DFT results

Crystal & Space group & Method & Plasma energy [eV] & rms electron group velocity at EF [×10⁵ m/s] & ρ0 × λ [×10⁻¹⁶ Ω m²] & ħω_p,min [eV] & Highest plasma frequency ωp in any direction [eV] & Resistivity–mean free path product along the best axis [×10⁻¹⁶ Ω m²] \\
\hline
Ti3Ni4Al2 & P-3m1 & DFT-r2SCAN & 2.29 & 1.68 & 17.4 & 2.28 & 2.31 & 16.7 \\